Calculated properties

- F6MoW in #148: r²SCAN+U Curie temperature 43 K, mean-field ordering temperature 60 K, Weiss constant θ -57 K, magnon band width 11 meV